## rhombohedral MoZnCa$_2$O$_6$ (space group R3)
r2SCAN results
lattice vibrational entropy at 50 K: 12 J/(mol K)
lattice vibrational entropy at 100 K: 51 J/(mol K)
lattice vibrational entropy at 200 K: 137 J/(mol K)
lattice vibrational entropy at 298 K: 209 J/(mol K)
lattice vibrational entropy at 600 K: 361 J/(mol K)
lattice vibrational entropy at 1000 K: 483 J/(mol K)

## orthorhombic AlInSrO$_4$ (space group Pnma)
PET-MAD, harmonic, at constant volume, on a structure that the potential relaxed and DFT didn't results
MLIP harmonic C$_V$(298 K): 132.3 J/(mol K)